Computed values

formula, symmetry, functional, remark, result
ZnCa2O2Br2, "C2/m, No. 12", OFR2, -, cell volume V (Z = 2) 265.1 Å³
SnGeI4, "P2/c, No. 13", rev-vdW-DF2, -, cell volume V 466.1 Å³; number of formula units Z 2
Te2O3F2, "P-1, No. 2", r²SCAN+D3(BJ), -, cell volume V 198.1 Å³; number of atoms in the cell 14; volume per atom 14.15 Å³
Nb6NiGa, Pm-3, PET-OMat-S (machine-learned potential), -, cell volume V (Z = 1) 136.5 Å³; volume per atom 17.06 Å³
CuLiS, "R-3m, No. 166", r²SCAN+D4, -, "cell volume V (hexagonal axes, 18 atoms) 257.0 Å³"
Co3Ru7Mo2, "Pm, No. 6", SevenNet-0 (machine-learned potential), -, cell volume V (Z = 1) 162.4 Å³
beryllonite (BeNaPO4), -, revPBE, -, cell volume V (84 atoms) 970.2 Å³; volume per atom 11.55 Å³
PdNbTaS6, "Cm, No. 8", r²SCAN+rVV10, -, cell volume V 350.5 Å³; number of formula units Z 2; volume per atom 19.47 Å³
HfO2, "Pbcn, No. 60", DFT-PBEsol, -, cell volume V (12 atoms) 145.8 Å³
TaAgS3, "R3c, No. 161", DFT-PBEsol, -, "cell volume V (hexagonal axes, 30 atoms) 588.3 Å³"
AuScC2, "Amm2, No. 38", SevenNet-l3i5 (machine-learned potential), doubtful: it relaxed to a cell whose proportions differ from the given one's by over 8%, cell volume V (8 atoms) 117.6 Å³
B2Te5, "I4/m, No. 87", DFT-PBEsol, -, cell volume V (Z = 2) 356.0 Å³
SiSe2, "I-42d, No. 122", r²SCAN+rVV10, -, cell volume V 306.6 Å³; number of formula units Z 4
Tl3AcBi2Te6, C2/m, r²SCAN+rVV10, -, cell volume V (24 atoms) 874.1 Å³
CuNi6Mo3, "Pmmm, No. 47", DFT-PBE, -, cell volume V (10 atoms) 123.5 Å³
CsNa2SbSeS3, Cm, r²SCAN+SOC, -, cell volume V 494.7 Å³; number of formula units Z 2